Simulation summary

| formula | space group | case | method | result |
|---|---|---|---|---|
| Au2ClBr | I41md | -1.2% biaxial strain in the (001) plane | DFT (PBE) | energy relative to the unstrained structure 0.494 meV per atom; average in-plane normal stress (+ tensile, − compressive) -0.180 GPa |
| Sc₂CS | P6₃/mmc, hexagonal | - | DFT (r2SCAN) | D_calc 3.62 g/cm3; electronic DOS g(EF) 0.014 per eV per atom |